{"compound": "amorphous Si41Ge17Te42", "method": "r²SCAN+rVV10", "remark": "a learned potential made the glass; this method failed its lab check; its conductivities tend to be low", "Allen-Feldman thermal conductivity (100 K) [W/(m K)]": 0.140, "Allen-Feldman thermal conductivity (150 K) [W/(m K)]": 0.151, "Allen-Feldman thermal conductivity (200 K) [W/(m K)]": 0.157, "Allen-Feldman thermal conductivity (250 K) [W/(m K)]": 0.160, "Allen-Feldman thermal conductivity (400 K) [W/(m K)]": 0.164, "Allen-Feldman thermal conductivity (500 K) [W/(m K)]": 0.164}
{"compound": "amorphous Zr93La7 oxide", "method": "r²SCAN+rVV10", "remark": "a learned potential made the glass; this method failed its lab check; its conductivities tend to be low", "Allen-Feldman thermal conductivity (600 K) [W/(m K)]": 1.18}
{"compound": "amorphous 45.6SnO2–43.3ZnO–11.1Ga2O3 (mol%)", "method": "r²SCAN+rVV10", "remark": "a learned potential made the glass; this method failed its lab check; its conductivities tend to be low", "Allen-Feldman thermal conductivity (100 K) [W/(m K)]": 0.451, "Allen-Feldman thermal conductivity (150 K) [W/(m K)]": 0.595, "Allen-Feldman thermal conductivity (200 K) [W/(m K)]": 0.693, "Allen-Feldman thermal conductivity (250 K) [W/(m K)]": 0.762, "Allen-Feldman thermal conductivity (400 K) [W/(m K)]": 0.868, "Allen-Feldman thermal conductivity (500 K) [W/(m K)]": 0.901}
{"compound": "amorphous 61.7La2O3–26.1TiO2–12.2Y2O3 (mol%)", "method": "r²SCAN+rVV10", "remark": "a learned potential made the glass; this method failed its lab check; its conductivities tend to be low", "Allen-Feldman thermal conductivity (100 K) [W/(m K)]": 0.434, "Allen-Feldman thermal conductivity (150 K) [W/(m K)]": 0.572, "Allen-Feldman thermal conductivity (200 K) [W/(m K)]": 0.662, "Allen-Feldman thermal conductivity (250 K) [W/(m K)]": 0.721, "Allen-Feldman thermal conductivity (400 K) [W/(m K)]": 0.807, "Allen-Feldman thermal conductivity (500 K) [W/(m K)]": 0.832}